{"compound": "Ba4TiSb4", "space_group": "P42/nmc, #137", "system": "O-for-Sb substitution (O_{Sb}), at the chemical potential limit most favorable to the defect", "method": "r2SCAN+rVV10 with HSE06 band edges", "formation energy with Fermi level at valence band top (charge +1) [eV]": 1.68, "formation energy with Fermi level at valence band top (charge 0) [eV]": 2.61, "formation energy with Fermi level at valence band top (charge -1) [eV]": 3.82}
{"compound": "Sc2IrPt", "space_group": "P4/mmm, #123", "method": "DFT-r2SCAN", "field gradient Vzz (Sc) [×10²¹ V/m²]": -0.63, "field gradient's asymmetry (Sc)": 0.00, "quadrupole coupling size (Sc) [MHz]": 3.35, "highest NQR line (Sc) [MHz]": 0.717}
{"compound": "1T-GeS2", "space_group": "P-3m1, #164", "method": "DFT-HSE06", "calculated least direct gap [eV]": 2.00, "calculated band gap with spin-orbit coupling [eV]": 1.36, "experiment": "GeS2 (amorphous): optical gap = 3.15 eV"}
{"compound": "fcc YH2", "method": "DFT-r2SCAN", "formation energy [eV per atom]": -0.8, "experiment": "formation enthalpy = -225 kJ/mol"}